## Mg2Te3O8 (C2/c)
r2SCAN meta-GGA results
vibrational entropy (50 K): 21 J/(mol K)
vibrational entropy (100 K): 70 J/(mol K)
vibrational entropy (200 K): 173 J/(mol K)
vibrational entropy (298 K): 261 J/(mol K)
vibrational entropy (600 K): 456 J/(mol K)
vibrational entropy (1000 K): 614 J/(mol K)

## Ta3V3C (I41/amd)
r2SCAN, quasi-harmonic to first order, at constant pressure, with the electrons' part, if any results
heat capacity at constant pressure at 300 K by r2SCAN: 158.2 J/(mol K)

## MgZn$_{5}$Ga$_{2}$ (Immm, orthorhombic)
r2SCAN meta-GGA results
energy above hull: 80 meV/atom
cohesive energy: 1.83 eV/atom
states at Fermi level: 0.26 per eV per atom
unenhanced Sommerfeld coefficient: 4.96 mJ/(mol K²)
density: 6.10 g/cm³

## ScNiBC (P4/nmm)
r2SCAN, harmonic, at constant volume results
harmonic heat capacity at 298 K by r2SCAN: 73.2 J/(mol K)

## O3-NaCoO2 (R-3m)
DFT (PBEsol) results
entropy at 298.15 K: 60.56 J/(mol K)

## BaPtAuSn$_{2}$ (P4/nmm, tetragonal)
r2SCAN meta-GGA results
energy above hull: 0.0 meV/atom
cohesive energy: 4.31 eV/atom
states at Fermi level: 0.46 per eV per atom
unenhanced Sommerfeld coefficient: 5.45 mJ/(mol K²)
density: 10.13 g/cm³
formation energy with spin-orbit coupling: -0.766 eV/atom

## Y$_{4}$Ni$_{2}$AlGa (P4/mmm, tetragonal)
PBEsol+DMFT results
electronic heat capacity coefficient γ: 16.160 mJ/(mol K²)

## non-crystalline In$_{2}$O$_{3}$
r2SCAN+rVV10 results
remark: a learned potential made the glass
vibrational entropy at 300 K: 2.73 k_B per atom
zero-point energy: 59.5 meV/atom